| compound | space group | case | method | volume [Å³ per atom] |
|---|---|---|---|---|
| Rb2KCu3AsP | R3m | - | MACE-MPA-0 (machine-learned potential) | 27.0 |
| iridium tin germanide (IrSn3Ge) | C2/m, No. 12 | - | r²SCAN | 22.5 |
| Te4As3PSe2 | Cm | - | PET-OMAD-S+D3(BJ) (machine-learned potential) | 23.6 |
| scandium sesquiselenide | Immm, No. 71 | - | r²SCAN | 24.6 |
| tantalum niobium arsenide (TaNbAs2) | P3m1, No. 156 | - | r²SCAN | 18.7 |
| PtPdCuSn | I-4m2 | - | MACE-MPA-0 (machine-learned potential) | 15.8 |
| Ru2AgCu4 | R3m | - | r²SCAN | 13.1 |
| intermetallic VFe2NiPt | P2/m, No. 10 | m/n superlattice, m = 1, n = 1 | MACE-MPA-0 (machine-learned potential) | 12.7 |